Computed values

| formula | space group | case | functional | remark | result |
|---|---|---|---|---|---|
| Ti2MoZr6N3 | C2/m, no. 12 | ε_[010] = -2%, uniaxial | DFT (PBEsol) | - | density of electronic states g(E) within roughly 0.4 eV on either side of the Fermi level 0.729 states/eV per atom; energy difference ΔE with respect to the unstrained lattice 2.742 meV/atom; tension-positive uniaxial stress -2.540 GPa |
| TiTe3 | P21/m, no. 11 | - | r2SCAN+rVV10 | - | density of electronic states g(E) within roughly 0.4 eV on either side of the Fermi level 0.336 states/eV per atom |
| Sr2Au2Sn | C2/m, no. 12 | - | DFT-LDA | - | density of electronic states g(E) within roughly 0.4 eV on either side of the Fermi level 0.360 states/eV per atom |
| Ta2NbW5 | Amm2, no. 38 | - | HSE12s+SOC | - | density of electronic states g(E) within roughly 0.4 eV on either side of the Fermi level 0.461 states/eV per atom |
| HfTiTe4 | P2/m | Ta substituting for Hf, 1 in 4 | r2SCAN+D3(BJ) | - | density of electronic states g(E) within roughly 0.4 eV on either side of the Fermi level 0.453 states/eV per atom |
| MoReS2Te2 | Imm2 | neutral Te-on-S antisite (next to 2 Mo and 1 Re), 24-atom cell | DFT (PBEsol) | - | density of electronic states g(E) within roughly 0.4 eV on either side of the Fermi level 0.426 states/eV per atom |
| CrMn2Pt | P4/mmm | neutral O interstitial, 32-atom cell | DFT (PBEsol) | doubtful | density of electronic states g(E) within roughly 0.4 eV on either side of the Fermi level 0.866 states/eV per atom; spin polarization around the Fermi energy -19.93 %; net spin magnetic moment per cell 13.85 μ_B; largest atomic spin magnetic moment 1.984 μ_B |
| TiMo2Si5Ge | C2, no. 5 | - | DFT (r2SCAN) | - | density of electronic states g(E) within roughly 0.4 eV on either side of the Fermi level 0.349 states/eV per atom; TiMo2Ge6–TiMo2Si6 mixing energy (C222 endmembers as reference) 15.28 meV/atom |
| Zr3PdCu2Al3 | P31m, no. 157 | neutral copper-on-aluminum antisite, cell size N_atoms = 27 | DFT (r2SCAN) | - | density of electronic states g(E) within roughly 0.4 eV on either side of the Fermi level 0.613 states/eV per atom |
| Au6AgSn5 | Pm, no. 6 | - | DFT (PBEsol) | - | density of electronic states g(E) within roughly 0.4 eV on either side of the Fermi level 0.373 states/eV per atom |
| AgIn | P6/mmm, no. 191 | lead on the silver site, site fraction 1/18 | SG4 | - | density of electronic states g(E) within roughly 0.4 eV on either side of the Fermi level 0.347 states/eV per atom |
| ZrNi3Si2 | P6/mmm, no. 191 | - | MGGAC | - | density of electronic states g(E) within roughly 0.4 eV on either side of the Fermi level 0.466 states/eV per atom; spin polarization around the Fermi energy -5.69 %; largest atomic spin magnetic moment 0.399 μ_B |
| L12 TaCo3 | Pm-3m | Na substituting for Co, 1 in 24 | DFT (r2SCAN) | doubtful: the cells may be in different spin or electronic states, so their differences needn't come from the stated change | density of electronic states g(E) within roughly 0.4 eV on either side of the Fermi level 0.693 states/eV per atom |
| MgPt5Ag2 | C2/m, no. 12 | - | vdW-DF3-opt2 | - | density of electronic states g(E) within roughly 0.4 eV on either side of the Fermi level 0.655 states/eV per atom |
| Mg2Si | Pnma | Cd substituting for Mg (13-fold site), 1 in 32 | hybrid DFT (HSE06) | - | density of electronic states g(E) within roughly 0.4 eV on either side of the Fermi level 0.151 states/eV per atom |
| Fe3Co4Pt2Ni | P4mm, no. 99 | - | DFT (r2SCAN) | - | density of electronic states g(E) within roughly 0.4 eV on either side of the Fermi level 0.554 states/eV per atom; spin polarization around the Fermi energy -55.80 %; largest atomic spin magnetic moment 3.121 μ_B |
| ZrTiTa2N4 | Pmm2, no. 25 | molybdenum on the titanium site, site fraction 1/4 | hybrid DFT (HSE06) | - | density of electronic states g(E) within roughly 0.4 eV on either side of the Fermi level 0.243 states/eV per atom |
| Ru10SiGe | C2/m, no. 12 | - | hybrid DFT (HSE06) | - | density of electronic states g(E) within roughly 0.4 eV on either side of the Fermi level 0.742 states/eV per atom; maximum zone-centre phonon frequency ω_max of the modelled cell 267.7 cm-1 |
| WMo3C2 | P2, no. 3 | neutral molybdenum monovacancy (site 1 of 3), cell size N_atoms = 24 | DFT (PBEsol) | - | density of electronic states g(E) within roughly 0.4 eV on either side of the Fermi level 0.514 states/eV per atom |
| Nb6CN5 | P-31m, no. 162 | - | hybrid DFT (HSE06) | - | density of electronic states g(E) within roughly 0.4 eV on either side of the Fermi level 0.235 states/eV per atom |
| MoPt3 | Pm-3m | - | DFT (r2SCAN) | - | density of electronic states g(E) within roughly 0.4 eV on either side of the Fermi level 0.763 states/eV per atom; spin polarization around the Fermi energy 51.33 %; largest atomic spin magnetic moment 1.641 μ_B |
| Ta3Nb3Zn2 | R32 | 1 + 1 superlattice | MS-B86bl | - | density of electronic states g(E) within roughly 0.4 eV on either side of the Fermi level 1.225 states/eV per atom |
| Hf7Rh6 | R-3m, no. 166 | - | DFT (PBEsol) | - | density of electronic states g(E) within roughly 0.4 eV on either side of the Fermi level 0.797 states/eV per atom |
| Mg5LaY2 | I4/mmm, no. 139 | - | DFT (PBEsol) | - | density of electronic states g(E) within roughly 0.4 eV on either side of the Fermi level 0.810 states/eV per atom |